First-principles data

2H-copper(I) gallium oxide [P63/mmc, no. 194] / PBE / volume of the conventional unit cell: 90.88 Å³ / number of atoms in the cell: 8 / volume per atom: 11.36 Å³
baddeleyite-type titanium(IV) oxide / MACE-MPA-0 (machine-learned potential) / volume of the unit cell: 119.7 Å³ / number of formula units Z: 4 / volume per atom: 9.975 Å³
Mg2MnAs2O8 [P-1, no. 2] / PBEsol / unit cell volume: 161.6 Å³ / number of formula units Z: 1
K2NiXeO6 [Fm-3m] / r2SCAN+U / cell volume V (Z = 4): 493.2 Å³ / volume per atom: 12.33 Å³
C5H8S3 [C2/c] / r2SCAN+D3(BJ) / volume of the unit cell (Z = 4): 746.6 Å³
Sn12PoS23 [P1] / HSE06+D3 / unit cell volume: 801.4 Å³ / number of atoms in the cell: 36
NbTiS2Se2 [C2/m, no. 12] / rVV10 / cell volume: 251.6 Å³ / number of formula units Z: 2
Pr2CoSi [R3m, no. 160] / r2SCAN+rVV10 / volume of the conventional unit cell (hexagonal axes): 316.6 Å³ / number of formula units Z: 3
CsTlMgSnO4 [R3] / HSE06 / unit cell volume (hexagonal axes, Z = 3): 458.4 Å³
TaAu4 [C2/m, no. 12] / HISS / cell volume V: 171.4 Å³ / number of atoms in the cell: 10
YInIr2O7 [Imma, no. 74] / r2SCAN / unit cell volume (Z = 4): 511.5 Å³
TaCo3Al2 [P4/mmm, no. 123] / r2SCAN / unit cell volume: 72.63 Å³ / number of formula units Z: 1
Fe3Pt6Cu [P21/m, no. 11] / r2SCAN / conventional cell volume: 283.8 Å³ / number of formula units Z: 2
BaAlSi [P-6m2] / PET-OMAD-S (machine-learned potential) / unit-cell volume: 80.62 Å³ / number of formula units Z: 1
Ag2TiSe3 [Cmm2, no. 35] / HSE06+D3 / cell volume (12 atoms): 243.6 Å³ / volume per atom: 20.30 Å³
Sr2Sc2Ag2Te3Se3 [Amm2] / PET-OMat-S+D3(BJ) (machine-learned potential) / cell volume: 615.0 Å³ / number of formula units Z: 2
Au3In [Pm-3m, no. 221] / r2SCAN / volume of the conventional unit cell (Z = 1): 73.65 Å³
Ga2B3N4As [Imm2, no. 44] / MACE-MPA-0 (machine-learned potential) (remark: doubtful: it relaxed to a cell whose proportions differ from the given one's by over 8%) / cell volume (Z = 2): 189.7 Å³
MgNi2Sn [Fm-3m] / r2SCAN / conventional cell volume: 228.2 Å³ / number of formula units Z: 4
Er6CoTe2 [Amm2, no. 38] / PBEsol / unit cell volume: 438.7 Å³ / number of formula units Z: 2 / volume per atom: 24.37 Å³
LaNi4In [F-43m, no. 216] / HSE06 / unit cell volume: 364.4 Å³ / number of formula units Z: 4
cubic perovskite CsHgF3 / revPBE / volume of the conventional unit cell (Z = 1): 107.4 Å³
orthorhombic zinc tin nitride [Pna21, no. 33] / r2SCAN / volume of the conventional unit cell: 216.1 Å³ / number of formula units Z: 4 / volume per atom: 13.51 Å³
BaTbCuS3 [Cmcm, no. 63] / r2SCAN+rVV10 / unit cell volume: 548.6 Å³ / number of atoms in the cell: 24